DFT results

DFT-r2SCAN predicts that Zn₂C₃ (space group C2/m) has a lowest zone-center optical phonon frequency (negative if imaginary) of 85.32 cm-1.